We ran r²SCAN on anhydrite III (CaSO4) [#180] (temperature: 600 K) and found that its ω at 50% κ_ph accumulation (100 nm grains) is 63 cm-1 and its ω at 90% κ_ph accumulation (100 nm grains) is 210 cm-1.
When BaSr2Te3 [#164] (temperature: 300 K) is calculated with r2SCAN+rVV10, the ω at 50% κ_ph accumulation (100 nm grains) is 62 cm-1 and the ω at 90% κ_ph accumulation (100 nm grains) is 92 cm-1.
When BaNdInO4 [P21/c] (at 300 K) is calculated with r²SCAN, the ω at 50% κ_ph accumulation (100 nm grains) is 47 cm-1 and the ω at 90% κ_ph accumulation (100 nm grains) is 278 cm-1.
When In2Se5 [#9] (temperature: 300 K) is calculated with r2SCAN+rVV10, the ω at 50% κ_ph accumulation (100 nm grains) is 34 cm-1 and the ω at 90% κ_ph accumulation (100 nm grains) is 77 cm-1.
When hexagonal elpasolite Cs2NaAlF6 (temperature: 300 K) is calculated with r²SCAN, the ω at 50% κ_ph accumulation (100 nm grains) is 38 cm-1 and the ω at 90% κ_ph accumulation (100 nm grains) is 118 cm-1.
When Ca2TeF2 [#139] (temperature: 600 K) is calculated with r²SCAN, the ω at 50% κ_ph accumulation (100 nm grains) is 82 cm-1 and the ω at 90% κ_ph accumulation (100 nm grains) is 277 cm-1.
We ran r²SCAN on Sr2ZnUO6 [P21/c] (at 300 K) and found that its ω at 50% κ_ph accumulation (100 nm grains) is 73 cm-1 and its ω at 90% κ_ph accumulation (100 nm grains) is 490 cm-1.
We ran r²SCAN on CdGeN2 [Pna21] (at 600 K) and found that its ω at 50% κ_ph accumulation (100 nm grains) is 67 cm-1 and its ω at 90% κ_ph accumulation (100 nm grains) is 222 cm-1.
When Ca2YW2O8(AsO4) [#88] (temperature: 300 K) is calculated with r²SCAN, the ω at 50% κ_ph accumulation (100 nm grains) is 66 cm-1 and the ω at 90% κ_ph accumulation (100 nm grains) is 276 cm-1.
We ran r2SCAN+U on CaCoP4O12 [#15] (temperature: 300 K) and found that its ω at 50% κ_ph accumulation (100 nm grains) is 63 cm-1.
We ran r²SCAN on BaCu(TeO3)2 [#15] (temperature: 300 K) and found that its ω at 50% κ_ph accumulation (100 nm grains) is 46 cm-1 and its ω at 90% κ_ph accumulation (100 nm grains) is 225 cm-1.
We ran r²SCAN on BaCuSi2O6 [I41/acd] (at 600 K) and found that its ω at 50% κ_ph accumulation (100 nm grains) is 155 cm-1 and its ω at 90% κ_ph accumulation (100 nm grains) is 452 cm-1.
When La2MnCuAs2O2 [#115] (temperature: 300 K) is calculated with r²SCAN, the ω at 50% κ_ph accumulation (100 nm grains) is 77 cm-1 and the ω at 90% κ_ph accumulation (100 nm grains) is 351 cm-1.
When BaLa2Se4 [#122] (temperature: 600 K) is calculated with r2SCAN+rVV10, the ω at 50% κ_ph accumulation (100 nm grains) is 46 cm-1 and the ω at 90% κ_ph accumulation (100 nm grains) is 128 cm-1.
We ran r²SCAN on Mn2GeSe4 olivine (temperature: 300 K) and found that its ω at 50% κ_ph accumulation (100 nm grains) is 43 cm-1 and its ω at 90% κ_ph accumulation (100 nm grains) is 105 cm-1.
When Al(IO3)3 [#173] (temperature: 300 K) is calculated with r²SCAN, the ω at 50% κ_ph accumulation (100 nm grains) is 47 cm-1 and the ω at 90% κ_ph accumulation (100 nm grains) is 135 cm-1.
When CaBi6O4(PO4)4 [#2] (temperature: 300 K) is calculated with r²SCAN, the ω at 50% κ_ph accumulation (100 nm grains) is 39 cm-1 and the ω at 90% κ_ph accumulation (100 nm grains) is 262 cm-1.
We ran r2SCAN+U on CaFeSn2O6 [#137] (temperature: 600 K) and found that its ω at 50% κ_ph accumulation (100 nm grains) is 77 cm-1 and its ω at 90% κ_ph accumulation (100 nm grains) is 508 cm-1.
We ran r²SCAN on NaBaAlS3 [#62] (temperature: 300 K) and found that its ω at 50% κ_ph accumulation (100 nm grains) is 39 cm-1 and its ω at 90% κ_ph accumulation (100 nm grains) is 229 cm-1.
We ran r²SCAN on Na2PtO2 [#71] (temperature: 300 K) and found that its ω at 50% κ_ph accumulation (100 nm grains) is 112 cm-1 and its ω at 90% κ_ph accumulation (100 nm grains) is 221 cm-1.
We ran r²SCAN on AgZn2WO6 [#1] (temperature: 300 K) and found that its ω at 50% κ_ph accumulation (100 nm grains) is 56 cm-1 and its ω at 90% κ_ph accumulation (100 nm grains) is 205 cm-1.
We ran r²SCAN on Ba2MgGe2O7 [#113] (temperature: 300 K) and found that its ω at 50% κ_ph accumulation (100 nm grains) is 53 cm-1 and its ω at 90% κ_ph accumulation (100 nm grains) is 311 cm-1.
We ran r2SCAN+U on BaSr2Fe2O6 [#139] (temperature: 600 K) and found that its ω at 50% κ_ph accumulation (100 nm grains) is 78 cm-1 and its ω at 90% κ_ph accumulation (100 nm grains) is 371 cm-1.
We ran r2SCAN+rVV10 on Ba3FeS5 [#62] (temperature: 300 K) and found that its ω at 50% κ_ph accumulation (100 nm grains) is 37 cm-1 and its ω at 90% κ_ph accumulation (100 nm grains) is 159 cm-1.
We ran r²SCAN on NaNbS2 [#194] (temperature: 600 K) and found that its ω at 50% κ_ph accumulation (100 nm grains) is 111 cm-1 and its ω at 90% κ_ph accumulation (100 nm grains) is 182 cm-1.
When Al11O15N [#1] (temperature: 300 K) is calculated with r²SCAN, the ω at 50% κ_ph accumulation (100 nm grains) is 151 cm-1 and the ω at 90% κ_ph accumulation (100 nm grains) is 319 cm-1.
When BiCrNbO6 [#35] (temperature: 600 K) is calculated with r2SCAN+U, the ω at 50% κ_ph accumulation (100 nm grains) is 80 cm-1 and the ω at 90% κ_ph accumulation (100 nm grains) is 360 cm-1.
We ran r²SCAN on DyNbO4 [#15] (temperature: 300 K) and found that its ω at 50% κ_ph accumulation (100 nm grains) is 86 cm-1 and its ω at 90% κ_ph accumulation (100 nm grains) is 363 cm-1.
When Ba3TaAs3O [#62] (temperature: 300 K) is calculated with r2SCAN+rVV10, the ω at 50% κ_ph accumulation (100 nm grains) is 41 cm-1 and the ω at 90% κ_ph accumulation (100 nm grains) is 85 cm-1.
We ran r²SCAN on BaPdO3 [#185] (temperature: 600 K) and found that its ω at 50% κ_ph accumulation (100 nm grains) is 204 cm-1 and its ω at 90% κ_ph accumulation (100 nm grains) is 370 cm-1.
When TiMnIrSi [#216] (temperature: 300 K) is calculated with r²SCAN, the ω at 50% κ_ph accumulation (100 nm grains) is 114 cm-1 and the ω at 90% κ_ph accumulation (100 nm grains) is 301 cm-1.
We ran r²SCAN on CuMgO2 [I41/amd] (at 600 K) and found that its ω at 50% κ_ph accumulation (100 nm grains) is 118 cm-1 and its ω at 90% κ_ph accumulation (100 nm grains) is 370 cm-1.